| compound | symmetry | case | functional | result |
|---|---|---|---|---|
| baddeleyite-type HfO2 | - | pair made of substitutional C on the O site and substitutional Ta on the Hf site (C(O)–Ta(Hf)) | r²SCAN | lowest total energy found for defects 3.84 Å apart minus that of the nearest pair in the -1 charge state 0.90 eV; lowest total energy found for defects 4.02 Å apart minus that of the nearest pair in the -1 charge state 0.91 eV; lowest total energy found for defects 4.24 Å apart minus that of the nearest pair in the -1 charge state 0.92 eV; lowest total energy found for defects 4.36 Å apart minus that of the nearest pair in the -1 charge state 0.95 eV; lowest total energy found for defects 4.45 Å apart minus that of the nearest pair in the -1 charge state 0.90 eV; lowest total energy found for defects 4.49 Å apart minus that of the nearest pair in the -1 charge state 0.78 eV |
| 4H-SiC | P63mc, hexagonal | pair made of substitutional Be on the Si site and substitutional Ti on the Si site (Be(Si)–Ti(Si)) | r²SCAN | lowest total energy found for defects 4.36 Å apart minus that of the nearest pair in the -2 charge state 0.14 eV |